## La2Cr2Ge2N (C2/m)
r2SCAN + spin-orbit coupling results
orbital moment μL of Cr for b-axis magnetisation: -0.028 μ_B

## Hf2ZrFe (Cmcm)
r2SCAN + spin-orbit coupling results
orbital moment of Hf for a-axis magnetisation: -0.010 μ_B
orbital moment of Fe for a-axis magnetisation: 0.030 μ_B
orbital moment μL of Zr for spins parallel to the c axis: -0.003 μ_B
orbital moment μL of Fe for spins parallel to the c axis: 0.027 μ_B

## MnRhSn (P63/mmc)
r2SCAN + spin-orbit coupling results
orbital moment μL of Rh for spins parallel to the c axis: 0.008 μ_B
orbital moment of Rh for a-axis magnetisation: 0.011 μ_B

## V2Fe2Co (Cmcm)
r2SCAN + spin-orbit coupling results
orbital moment of Co for a-axis magnetisation: 0.055 μ_B
orbital moment μL of Co for b-axis magnetisation: 0.052 μ_B

## Fe2NiCuN (P4/mmm)
r2SCAN + spin-orbit coupling results
μ_orb of Cu (spins ∥ [110]): 0.010 μ_B
μ_orb of N (spins ∥ [110]): 0.002 μ_B

## YCrBr6 (C2)
r2SCAN + spin-orbit coupling results
orbital moment μL of Cr for b-axis magnetisation: 0.016 μ_B

## FeRu2Ir9 (P4/mmm)
r2SCAN + spin-orbit coupling results
orbital moment of Fe for a-axis magnetisation: 0.086 μ_B
orbital moment of Ru for a-axis magnetisation: 0.018 μ_B
orbital moment μL of Fe for spins parallel to the c axis: 0.085 μ_B

## Mn2CoSi (Pmmm)
r2SCAN + spin-orbit coupling results
orbital moment μL of Co for spins parallel to the c axis: 0.046 μ_B
orbital moment of Co for a-axis magnetisation: 0.037 μ_B

## Sc3FeAu2 (P4/mmm)
r2SCAN + spin-orbit coupling results
orbital moment μL of Fe for spins parallel to the c axis: 0.054 μ_B

## Sr3Mn2O6 (I4/mmm)
r2SCAN + spin-orbit coupling results
orbital moment μL of Mn for spins parallel to the c axis: -0.024 μ_B

## CrMnFe2N (P4/mmm)
r2SCAN + spin-orbit coupling results
orbital moment of N for a-axis magnetisation: 0.001 μ_B

## CsCrVCl6 (P312)
r2SCAN + spin-orbit coupling results
orbital moment μL of V for spins parallel to the c axis: -0.025 μ_B
μ_orb of Cr (spins ∥ [1 −1 0]): -0.019 μ_B
μ_orb of V (spins ∥ [1 −1 0]): -0.025 μ_B

## NbCoRhCu (F-43m)
r2SCAN + spin-orbit coupling results
orbital moment μL of Co for spins parallel to the c axis: 0.049 μ_B
orbital moment of Co for a-axis magnetisation: 0.046 μ_B

## Cr2NiPd9 (P4/mmm)
r2SCAN + spin-orbit coupling results
orbital moment μL of Ni for spins parallel to the c axis: 0.103 μ_B
orbital moment of Ni for a-axis magnetisation: 0.104 μ_B

## Cs2MnPo2 (Ibam)
r2SCAN + spin-orbit coupling results
orbital moment of Mn for a-axis magnetisation: 0.071 μ_B
orbital moment μL of Mn for b-axis magnetisation: 0.069 μ_B

## CoPd3 (I4/mmm)
r2SCAN + spin-orbit coupling results
orbital moment μL of Co for spins parallel to the c axis: 0.088 μ_B
orbital moment of Co for a-axis magnetisation: 0.085 μ_B

## Y2Co3Ru (R-3m)
r2SCAN + spin-orbit coupling results
orbital moment μL of Co for spins parallel to the c axis: 0.087 μ_B
orbital moment of Co for a-axis magnetisation: 0.091 μ_B

## K4VS4 (P42/nmc)
r2SCAN + spin-orbit coupling results
orbital moment μL of V for spins parallel to the c axis: -0.005 μ_B
orbital moment of V for a-axis magnetisation: -0.021 μ_B

## C24H32CuN4O6 (P-1)
r2SCAN + spin-orbit coupling results
mL(Cu) with the spin axis along [0.17 1 −0.42]: 0.022 μ_B
mL(Cu) with the spin axis along [1 −0.54 −0.80]: 0.022 μ_B

## NaTlMoBr6 (P-31c)
r2SCAN + spin-orbit coupling results
orbital moment μL of Br for spins parallel to the c axis: 0.005 μ_B

## MgZrCo (Cmcm)
r2SCAN + spin-orbit coupling results
orbital moment μL of Zr for spins parallel to the c axis: -0.001 μ_B
orbital moment μL of Co for spins parallel to the c axis: 0.037 μ_B

## Y2FeAgC (P4/mmm)
r2SCAN + spin-orbit coupling results
orbital moment μL of Fe for spins parallel to the c axis: 0.051 μ_B
orbital moment of Ag for a-axis magnetisation: -0.001 μ_B

## NiRh6Pt (C2/m)
r2SCAN + spin-orbit coupling results
mL(Ni) with the spin axis along [1 0 0.47]: 0.061 μ_B
orbital moment μL of Ni for b-axis magnetisation: 0.059 μ_B

## Fe4CoGa (P4/mmm)
r2SCAN + spin-orbit coupling results
orbital moment μL of Co for spins parallel to the c axis: 0.065 μ_B
orbital moment of Co for a-axis magnetisation: 0.075 μ_B

## CoPd9Pt2 (P4/mmm)
r2SCAN + spin-orbit coupling results
orbital moment μL of Co for spins parallel to the c axis: 0.082 μ_B
orbital moment of Co for a-axis magnetisation: 0.080 μ_B

## Y2CoGe (Amm2)
r2SCAN + spin-orbit coupling results
orbital moment μL of Co for spins parallel to the c axis: 0.092 μ_B
orbital moment μL of Ge for spins parallel to the c axis: -0.001 μ_B
orbital moment of Co for a-axis magnetisation: 0.077 μ_B

## Hf2MnFe (P4/mmm)
r2SCAN + spin-orbit coupling results
orbital moment μL of Mn for spins parallel to the c axis: -0.039 μ_B
orbital moment μL of Fe for spins parallel to the c axis: 0.071 μ_B
orbital moment of Mn for a-axis magnetisation: -0.061 μ_B
orbital moment of Fe for a-axis magnetisation: 0.069 μ_B

## ZrCrMn (Imma)
r2SCAN + spin-orbit coupling results
orbital moment of Zr for a-axis magnetisation: 0.004 μ_B
orbital moment of Cr for a-axis magnetisation: -0.029 μ_B
orbital moment μL of Cr for b-axis magnetisation: -0.023 μ_B

## antiperovskite MgCo3C
r2SCAN + spin-orbit coupling results
orbital moment μL of C for spins parallel to the c axis: -0.003 μ_B
orbital moment of Co for a-axis magnetisation: 0.049 μ_B
orbital moment of C for a-axis magnetisation: 0.000 μ_B

## C8H4CuN2O4 (Pnma)
r2SCAN + spin-orbit coupling results
orbital moment μL of Cu for b-axis magnetisation: 0.022 μ_B
orbital moment μL of Cu for spins parallel to the c axis: 0.030 μ_B

## Fe5Ni2Ir (I4/mmm)
r2SCAN + spin-orbit coupling results
orbital moment μL of Ni for spins parallel to the c axis: 0.061 μ_B
orbital moment of Ni for a-axis magnetisation: 0.051 μ_B

## Ba2La4CuPtO10 (Cmmm)
r2SCAN + spin-orbit coupling results
orbital moment μL of Cu for b-axis magnetisation: 0.020 μ_B
orbital moment μL of Cu for spins parallel to the c axis: 0.021 μ_B